First-principles data

Formula; Space group; System; experimental value; Functional; Remark; Result
PtSSe; P-3m1; sheet, 2 layers; -; PBE+D3(BJ); -; cleavage energy 0.6 J/m^2
cubic CdDy2S4; Fd-3m; -; band gap = 2.5 eV (spinel); G0W0 from r2SCAN; 4f levels left out; "minimum direct gap from r²SCAN-based G₀W₀ 2.58 eV; r2SCAN-based G0W0 direct–fundamental gap difference 0.00 eV"
monoclinic CuPdSe4Ti2; C2/m; -; -; r2SCAN+rVV10; -; "density 6.77 g/cm3; decomposition energy (negative if stable) 139 meV atom⁻¹; cohesive energy of the solid 4.52 eV atom⁻¹; total DOS at the Fermi energy 0.44 per eV per atom"
hexagonal CoTe; P6_3/mmc; -; -; PBEsol; -; ρ(300 K) 18 μΩ·cm